DFT results

| compound | space group | system | theory | remark | result | lab value |
|---|---|---|---|---|---|---|
| monoclinic PtTe2I | P2/m, no. 10 | - | r2SCAN+rVV10 | - | magnetic moment per atom 0.00 Bohr magnetons per atom | - |
| rock-salt SrS | Fm-3m | +3% biaxial strain in the (111) plane | GGA-PBEsol | - | direction-averaged n(0) 2.188; birefringence (n_e − n_o) -0.018 | unstrained SrS (Fm-3m): refractive index = 2.107 (at 589 nm, 298 K) |
| cubic K2NaBF6 | Fm-3m, no. 225 | - | r²SCAN | without LO-TO splitting | ω_max(Γ) 600 cm⁻¹ | - |
| tetragonal Ga2AlN3 | I-4m2, no. 119 | - | GGA-PBEsol | - | volumetric mass density 5.215 g cm⁻³; avg. NN distance r_NN 1.921 Å; unit-cell parameter a 3.155 Å; c lattice constant 13.34 Å; N-site bond length averaged over the 4 nearest neighbours 1.930 Å | - |
| tetragonal CaSn2Sb2Te | P4/nmm, no. 129 | - | r²SCAN | - | formation energy -0.59 eV atom⁻¹ | - |
| zavaritskite (BiOF) | P4/nmm, no. 129 | - | the Bethe-Salpeter equation (on r2SCAN's bands) | - | S_1 exciton binding energy (BSE) 0.292 eV; energy of the first bright exciton relative to the lowest singlet exciton 246 meV; energy of the lowest singlet exciton relative to the lowest triplet 53.9 meV | - |
| orthorhombic CsTl4BrF4 | Cmmm, no. 65 | gap: HSE06, wavelength: 589, thickness: 500 | r2SCAN+rVV10 | - | computed E_P at the smallest direct gap 0.81 eV | - |
| tetragonal Li6InSb | P4/mmm, no. 123 | - | r²SCAN | - | volume 18.0 A^3/atom | - |
| trigonal GaAlBP3 | P3m1, no. 156 | - | GGA-PBEsol | - | computed band gap E_g 0.78 eV | - |
| PdTe2 | P-3m1 | -4.5% uniaxial strain along [11-20], other dimensions held | GGA-PBEsol | doubtful | (ρλ)_avg over directions 12.35 10⁻¹⁶ Ω m² | - |
| orthorhombic Li4La3Ge4 | Immm, no. 71 | - | r2SCAN+rVV10 | - | volumetric mass density 5.21 g cm⁻³; formation energy ΔE_cp relative to the most competing phases -8 meV per atom; energy of cohesion 3.98 eV atom⁻¹; D(E_F) 0.28 per eV per atom | - |
| Cd2PtTe2Br4 | P-3m1 | - | vdW-DF3-opt2 | - | formation energy -0.68 eV atom⁻¹ | - |
| monoclinic RbSb2O5F | Cm, no. 8 | - | r2SCAN+rVV10 | - | volumetric mass density 4.67 g cm⁻³; formation energy ΔE_cp relative to the most competing phases 53 meV per atom; energy of cohesion 4.23 eV atom⁻¹ | - |
| tetragonal AlBAs2 | P-4m2, no. 115 | - | GGA-PBE | - | volumetric mass density 4.202 g cm⁻³; avg. NN distance r_NN 2.237 Å; mean nearest-neighbour (NN) distance of boron for a coordination number of 4 2.175 Å; mean nearest-neighbour (NN) distance of aluminum for a coordination number of 4 2.423 Å | - |
| monoclinic KNiSnO4 | P2, no. 3 | - | r²SCAN | - | volumetric mass density 4.57 g cm⁻³; formation energy ΔE_cp relative to the most competing phases 22 meV per atom; energy of cohesion 4.46 eV atom⁻¹ | - |
| monoclinic BiSbSeTe2 | Pm, no. 6 | 2D form, 2L | PET-OMat-S+D3(BJ) (machine-learned potential) | - | energy of cleavage 0.38 J/m2 | - |
| rutile-type RuO2 | - | +1% strain along the [001] axis, no transverse cell relaxation | WC | - | computed band gap E_g 0.00 eV | unstrained RuO2 (rutile, P42/mnm): band gap = 0 eV (metallic, no gap) |
| β-VO(PO4) | Pnma | - | r2SCAN+U | - | bulk modulus K 51 GPa | - |
| Nb4FeRu3Sb4 | P-43m | - | GGA-PBEsol | - | speed of sound (shear waves, polycrystal) 2.863 km/s; θ_D from elastic constants 360.3 K | - |
| tetragonal Mn2Al2SiGe | P4/nmm, no. 129 | (2,2) superlattice | SevenNet-0 (machine-learned potential) | - | volume 14.5 A^3/atom | - |
| Al2AsN | P-4m2 | - | LDA | - | volume 15.2 A^3/atom | - |
| tetragonal Cs2CaF4 | I4/mmm, no. 139 | - | r2SCAN0 | - | magnetic moment per atom 0.00 Bohr magnetons per atom | - |
| trigonal Ga5AlP6 | P3m1, no. 156 | Zn incorporated on the Al sublattice (ZnAl), sublattice concentration 1/4 | GGA-PBE | - | computed max. energy gap near E_F 1.245 eV; computed energy gap between occupied and unoccupied states 0.000 eV | - |
| vacancy-ordered double perovskite Cs2TeI6 | - | +2.4% biaxial strain in (001), no Poisson relaxation | HSE06@PBE | - | computed smallest direct gap 2.244 eV | - |